GGA-PBEsol gives a neutral lead vacancy (VPb) (site 5 of 5) in SnPb$_5$S$_5$Se (No. 6) (24-site supercell, all Δμ = 0 relative to the elemental phases) a defect formation energy of 2.00 eV.
r2SCAN meta-GGA predicts that a neutral arsenic vacancy (VAs) in RhSrAs (No. 194) (24-site supercell, all Δμ = 0 relative to the elemental phases) has a defect formation energy of 3.29 eV.
BEEF-vdW gives a neutral niobium vacancy (VNb) in Nb$_2$Sr$_3$O$_7$ (No. 139) (24-site supercell, all Δμ = 0 relative to the elemental phases) (remark: doubtful: it includes the strain energy of another functional's geometry) a defect formation energy of 4.93 eV.
r2SCAN+rVV10 gives a neutral nickel vacancy (VNi) (next to 8 Al) in Al$_6$Ni$_3$Pt$_2$Ir (No. 99) (48-site supercell, all Δμ = 0 relative to the elemental phases) a defect formation energy of 1.11 eV.
r2SCAN meta-GGA predicts that the neutral fluorine interstitial ($\mathrm{F_{i}}$) in Si$_9$C (No. 82) (supercell of 30 atoms, under silicon-rich conditions) has a defect formation energy of -1.57 eV.
r2SCAN+rVV10 predicts that a neutral Sn vacancy in BaSn2S5 (Pccn) (Sn-rich) has a defect formation energy of 3.23 eV.
r2SCAN+rVV10 gives neutral iridium on the titanium site (IrTi) (site 2 of 2) in AlZnCo$_2$Ir$_2$Ti$_2$ (No. 115) (32-site supercell, all Δμ = 0 relative to the elemental phases) a defect formation energy of 2.61 eV.
GGA-PBEsol predicts that neutral manganese on the cobalt site (MnCo) in CoMnB$_2$ (No. 26) (32-site supercell, all Δμ = 0 relative to the elemental phases) has a defect formation energy of -0.30 eV.
GGA-PBEsol gives a neutral oxygen vacancy (VO) (next to 1 Fe and 1 Ta) in Ta$_2$FeBa$_3$O$_9$ (No. 164) (30-site supercell, all Δμ = 0 relative to the elemental phases) a defect formation energy of 5.82 eV.
HSE06 hybrid DFT gives a neutral platinum vacancy (VPt) (site 3 of 4) in Pt$_9$Ti$_2$Zr (No. 123) (24-site supercell, all Δμ = 0 relative to the elemental phases) (remark: doubtful: it includes the strain energy of another functional's geometry) a defect formation energy of 2.56 eV.
r2SCAN+D3(BJ) gives a neutral Rh-on-Pt antisite in YRhPtSi2 (I-4m2) (25-atom cell, from the pure elements) a defect formation energy of -0.23 eV.
r2SCAN+D3(BJ) predicts that a neutral tantalum vacancy (VTa) in Sn$_2$TaS$_4$Se$_2$ (No. 164) (36-site supercell, all Δμ = 0 relative to the elemental phases) has a defect formation energy of 3.58 eV.
r2SCAN meta-GGA predicts that a neutral nitrogen vacancy (VN) in Al$_7$ScN$_8$ (No. 8) (Wyckoff position 4b (0.03, 0.26, 0.18), in the N-rich limit) has a defect formation energy of 5.15 eV.
DFT-LDA gives a neutral nitrogen vacancy (VN) in NiCsC$_2$N$_2$Br (No. 139) (28-site supercell, all Δμ = 0 relative to the elemental phases) (remark: doubtful: it includes the strain energy of another functional's geometry) a defect formation energy of 5.47 eV.
r2SCAN+SOC predicts that neutral tin on the strontium site (SnSr) in SnCu$_2$SrSb$_2$ (No. 164) (24-site supercell, all Δμ = 0 relative to the elemental phases) (remark: doubtful: it includes the strain energy of another functional's geometry) has a defect formation energy of 3.14 eV.
optPBE-vdW gives a neutral platinum vacancy (VPt) in Pd$_2$PtFe$_3$ (No. 65) (36-site supercell, all Δμ = 0 relative to the elemental phases) (remark: doubtful: it includes the strain energy of another functional's geometry) a defect formation energy of 1.89 eV.
r2SCAN+D3(BJ) gives a neutral Hf-on-Ti antisite (site 2 of 2) in HfTi4MoN6 (C2/m) (36-atom cell, from the pure elements) (remark: doubtful: it includes the strain energy of another functional's geometry) a defect formation energy of 0.07 eV.
SevenNet-0 (machine-learned potential) gives a neutral Pt vacancy in FePt (Pmma) (32-atom cell, Fe-rich) a defect formation energy of 1.16 eV.
r2SCAN meta-GGA gives a neutral In vacancy in Heusler ScPd2In (Fm-3m) (In-rich) a defect formation energy of 2.71 eV.
r2SCAN meta-GGA gives a neutral strontium vacancy (VSr) in Ag$_4$CaSr$_3$ (No. 6) (strontium chemical potential at its upper limit) a defect formation energy of 1.84 eV.
MS0 gives a neutral silver vacancy (VAg) in Cu$_2$AgSbTe$_4$ (No. 121) (40-site supercell, all Δμ = 0 relative to the elemental phases) (remark: doubtful: it includes the strain energy of another functional's geometry) a defect formation energy of 0.65 eV.
r2SCAN meta-GGA gives a neutral gold vacancy (VAu) (site 3 of 3) in SnGa$_3$Au$_4$Ba$_2$ (No. 115) (30-site supercell, all Δμ = 0 relative to the elemental phases) a defect formation energy of 1.66 eV.
GGA-PBEsol predicts that neutral magnesium on the rhodium site (MgRh) in InRhZrMg (No. 216) (32-site supercell, all Δμ = 0 relative to the elemental phases) has a defect formation energy of 3.40 eV.
r2SCAN+rVV10 gives a neutral niobium vacancy (VNb) in AgNbO$_7$Se$_2$ (No. 63) (niobium chemical potential at its upper limit) a defect formation energy of 12.49 eV.
r2SCAN meta-GGA gives a neutral Y vacancy in YBO3 (Cmcm) (site 4a at 0 0 0, Y-rich) a defect formation energy of 14.22 eV.
r2SCAN meta-GGA gives a neutral Cd vacancy in Cs2AuCdO (P-1) (30-atom cell, from the pure elements) a defect formation energy of 1.47 eV.
HSE06 hybrid DFT gives a neutral Au vacancy (next to 1 Ag and 6 Ba) in Ba6PdAu2Ag (R3) (30-atom cell, from the pure elements) (remark: doubtful: it includes the strain energy of another functional's geometry) a defect formation energy of 1.41 eV.
r2SCAN meta-GGA predicts that the neutral lanthanum self-interstitial ($\mathrm{La_{i}}$) in Y$_4$La (No. 166) (supercell of 35 atoms, under yttrium-rich conditions) has a defect formation energy of 1.34 eV.
GGA-PBEsol gives a neutral nickel vacancy (VNi) (11-fold site) in Ni$_7$Fe$_2$ (No. 189) (supercell of 27 atoms, under nickel-rich conditions) a defect formation energy of 1.58 eV.
r2SCAN+rVV10 gives a neutral Ag vacancy in AgCdInS3 (C2221) (Ag-rich) a defect formation energy of 1.16 eV.
r2SCAN meta-GGA gives a neutral O vacancy in Cu3Mg2SbO6 (R-3c) (O-rich) a defect formation energy of 4.23 eV.
TM predicts that neutral indium on the platinum site (InPt) in In$_3$PtSc$_4$ (No. 123) (32-site supercell, all Δμ = 0 relative to the elemental phases) (remark: doubtful: it includes the strain energy of another functional's geometry) has a defect formation energy of 1.53 eV.